DFT results

Formula  Space group  Case  experiment  Functional  Remark  Result
SrY4Rh5  P4/mmm  -  -  r2SCAN  -  energy above the convex hull 32 meV/atom; atomization energy per atom 5.28 eV atom⁻¹; N(E_F) 0.43 per eV per atom; Sommerfeld constant without mass enhancement 10.1 mJ/(mol K²); theoretical density 7.73 g cm⁻³
1T-CrSe2  -  -  -  r2SCAN+rVV10  -  entropy of lattice vibrations at 50 K 13.2 J/(mol K); entropy of lattice vibrations at 100 K 38.4 J/(mol K); entropy of lattice vibrations at 200 K 79.5 J/(mol K); entropy of lattice vibrations at 298 K 106.8 J/(mol K); entropy of lattice vibrations at 600 K 157.8 J/(mol K); entropy of lattice vibrations at 1000 K 195.6 J/(mol K)
Ca2YAu  P4mm  -  -  r2SCAN  -  energy above the convex hull 86 meV/atom; atomization energy per atom 3.36 eV atom⁻¹; N(E_F) 0.69 per eV per atom; Sommerfeld constant without mass enhancement 6.52 mJ/(mol K²); theoretical density 4.76 g cm⁻³; formation energy with SOC -0.443 eV atom⁻¹
TiNb6Mo3  P2_1/m  -  -  r2SCAN  -  energy above the convex hull 19 meV/atom; atomization energy per atom 6.09 eV atom⁻¹; N(E_F) 0.92 per eV per atom; Sommerfeld constant without mass enhancement 21.7 mJ/(mol K²); theoretical density 8.67 g cm⁻³
Sc2CoAuGa4  Amm2  -  -  r2SCAN  -  energy above the convex hull 50 meV/atom; atomization energy per atom 4.00 eV atom⁻¹; N(E_F) 0.39 per eV per atom; Sommerfeld constant without mass enhancement 7.36 mJ/(mol K²); theoretical density 7.88 g cm⁻³; formation energy with SOC -0.571 eV atom⁻¹
Fe2MnSn  I4mm  -  -  r2SCAN  -  energy above the convex hull 132 meV/atom; atomization energy per atom 3.85 eV atom⁻¹; N(E_F) 0.53 per eV per atom; Sommerfeld constant without mass enhancement 5.04 mJ/(mol K²); theoretical density 8.09 g cm⁻³; formation energy with SOC 0.107 eV atom⁻¹
La2MnSb4  P-4m2  -  -  r2SCAN, harmonic, at constant volume  -  harmonic heat capacity C_V at 298 K (r2SCAN) 170.1 J/(mol K)
L12 TiAl3  -  applied [110]–[001] shear of +1.5%  -  PBEsol+DMFT  -  coefficient of the T-linear term in the electronic heat capacity 6.028 mJ/(mol K²)
LaMg2NbN4  Pmn2_1  -  -  r2SCAN  -  isochoric molar heat capacity at 50 K 21.6 J/(mol K); isochoric molar heat capacity at 100 K 57.6 J/(mol K); isochoric molar heat capacity at 200 K 117.6 J/(mol K); isochoric molar heat capacity at 298 K 150.4 J/(mol K); isochoric molar heat capacity at 600 K 184.0 J/(mol K); isochoric molar heat capacity at 1000 K 193.6 J/(mol K)
MnPtCuZn  F-43m  -  -  r2SCAN  -  energy above the convex hull 45 meV/atom; atomization energy per atom 3.97 eV atom⁻¹; N(E_F) 0.32 per eV per atom; Sommerfeld constant without mass enhancement 3.04 mJ/(mol K²); theoretical density 11.37 g cm⁻³; formation energy with SOC -0.384 eV atom⁻¹
LaCoAl6  P4/mmm  at the lattice parameters of LaCoGa6  -  PBEsol+DMFT  -  coefficient of the T-linear term in the electronic heat capacity 7.416 mJ/(mol K²)
amorphous silicon aluminum lanthanum boron oxynitride (Si0.54Al0.26La0.14B0.06O0.795N0.65)  -  -  -  r2SCAN+rVV10  a learned potential made the glass  S_vib(300 K) 1.65 k_B per atom; zero-point energy (ZPE) 98.8 meV/atom
Mg3Ru3Ga2B  P-62m  -  -  r2SCAN  -  energy above the convex hull 54 meV/atom; atomization energy per atom 4.25 eV atom⁻¹; N(E_F) 0.47 per eV per atom; Sommerfeld constant without mass enhancement 9.99 mJ/(mol K²); theoretical density 7.01 g cm⁻³
La3Ni2  C2/m  -  -  r2SCAN  -  energy above the convex hull 5 meV/atom; atomization energy per atom 4.45 eV atom⁻¹; N(E_F) 0.79 per eV per atom; Sommerfeld constant without mass enhancement 9.35 mJ/(mol K²); theoretical density 6.81 g cm⁻³
amorphous Se0.35Sb0.28Si0.27Te0.1  -  -  -  r2SCAN+rVV10  a learned potential made the glass  S_vib(300 K) 4.62 k_B per atom; zero-point energy (ZPE) 32.8 meV/atom
Ti3AlN4  Pm-3m  -  -  PBEsol+DMFT  -  coefficient of the T-linear term in the electronic heat capacity 8.688 mJ/(mol K²)
SrAgAu4  F-43m  -  -  r2SCAN  -  energy above the convex hull 21 meV/atom; atomization energy per atom 3.50 eV atom⁻¹; N(E_F) 0.32 per eV per atom; Sommerfeld constant without mass enhancement 4.50 mJ/(mol K²); theoretical density 13.21 g cm⁻³; formation energy with SOC -0.444 eV atom⁻¹
LiNbO3-type MgSnO3  -  -  -  r2SCAN  -  entropy of lattice vibrations at 50 K 2.5 J/(mol K); entropy of lattice vibrations at 100 K 14.0 J/(mol K); entropy of lattice vibrations at 200 K 47.5 J/(mol K); entropy of lattice vibrations at 298 K 80.5 J/(mol K); entropy of lattice vibrations at 600 K 154.0 J/(mol K); entropy of lattice vibrations at 1000 K 214.5 J/(mol K)
WMoRh2  I4/mmm  -  -  r2SCAN  -  energy above the convex hull 25 meV/atom; atomization energy per atom 6.29 eV atom⁻¹; N(E_F) 0.45 per eV per atom; Sommerfeld constant without mass enhancement 4.24 mJ/(mol K²); theoretical density 13.85 g cm⁻³; formation energy with SOC -0.165 eV atom⁻¹
In2Se3  R-3c  -  In2Se3 (phase not stated): heat capacity 126 J/(mol K)  r2SCAN+rVV10  -  isochoric molar heat capacity at 50 K 51.5 J/(mol K); isochoric molar heat capacity at 100 K 93.0 J/(mol K); isochoric molar heat capacity at 200 K 115.0 J/(mol K); isochoric molar heat capacity at 298 K 120.0 J/(mol K); isochoric molar heat capacity at 600 K 123.5 J/(mol K); isochoric molar heat capacity at 1000 K 124.5 J/(mol K)
KTiTe2  R3m  -  -  PBEsol+DMFT  -  coefficient of the T-linear term in the electronic heat capacity 26.836 mJ/(mol K²)
V4Mo  R-3m  -  -  r2SCAN  -  energy above the convex hull 6 meV/atom; atomization energy per atom 4.93 eV atom⁻¹; N(E_F) 1.25 per eV per atom; Sommerfeld constant without mass enhancement 14.75 mJ/(mol K²); theoretical density 7.27 g cm⁻³
CaRh12B6  R-3m  -  -  r2SCAN  -  energy above the convex hull 40 meV/atom; atomization energy per atom 5.88 eV atom⁻¹; N(E_F) 0.77 per eV per atom; Sommerfeld constant without mass enhancement 34.4 mJ/(mol K²); theoretical density 9.35 g cm⁻³
Cr2RhPt  I-4m2  -  -  r2SCAN  -  energy above the convex hull 112 meV/atom; atomization energy per atom 4.73 eV atom⁻¹; N(E_F) 1.03 per eV per atom; Sommerfeld constant without mass enhancement 9.72 mJ/(mol K²); theoretical density 11.88 g cm⁻³; formation energy with SOC -0.201 eV atom⁻¹
CaIrO4  P2_1  -  -  r2SCAN  -  isochoric molar heat capacity at 50 K 16.2 J/(mol K); isochoric molar heat capacity at 100 K 46.8 J/(mol K); isochoric molar heat capacity at 200 K 91.2 J/(mol K); isochoric molar heat capacity at 298 K 114.6 J/(mol K); isochoric molar heat capacity at 600 K 138.6 J/(mol K); isochoric molar heat capacity at 1000 K 145.2 J/(mol K)
cubic Co3O4  -  -  heat capacity 123 J/(mol K) (298 K)  r2SCAN+U  -  isochoric molar heat capacity at 50 K 7.7 J/(mol K); isochoric molar heat capacity at 100 K 32.2 J/(mol K); isochoric molar heat capacity at 200 K 84.7 J/(mol K); isochoric molar heat capacity at 298 K 119.7 J/(mol K); isochoric molar heat capacity at 600 K 157.5 J/(mol K); isochoric molar heat capacity at 1000 K 168.0 J/(mol K)
NaTlMnI6  P312  -  -  r2SCAN+U+rVV10  -  energy above the convex hull 125 meV/atom; N(E_F) 0.06 per eV per atom; Sommerfeld constant without mass enhancement 1.17 mJ/(mol K²); theoretical density 5.33 g cm⁻³; formation energy with SOC -0.647 eV atom⁻¹
LaAlSi  I4_1md  -  -  PBEsol  -  absolute entropy at 298.15 K 85.92 J/(mol K)
Ca3AlSb3  Pnma  -  -  r2SCAN+rVV10  -  entropy of lattice vibrations at 50 K 32.9 J/(mol K); entropy of lattice vibrations at 100 K 96.6 J/(mol K); entropy of lattice vibrations at 200 K 194.6 J/(mol K); entropy of lattice vibrations at 298 K 259.7 J/(mol K); entropy of lattice vibrations at 600 K 378.7 J/(mol K); entropy of lattice vibrations at 1000 K 466.9 J/(mol K)
Sc4Ta2Sn3C3  C2/c  -  -  r2SCAN  -  energy above the convex hull 14 meV/atom; atomization energy per atom 6.14 eV atom⁻¹; N(E_F) 0.35 per eV per atom; Sommerfeld constant without mass enhancement 10.0 mJ/(mol K²); theoretical density 7.59 g cm⁻³; formation energy with SOC -0.747 eV atom⁻¹
Zr2CoAl8  P4/mmm  -  -  PBEsol+DMFT  -  coefficient of the T-linear term in the electronic heat capacity 9.03 mJ/(mol K²)
Co2Ni  C2/m  -  -  PBEsol+DMFT  -  coefficient of the T-linear term in the electronic heat capacity 63.63 mJ/(mol K²)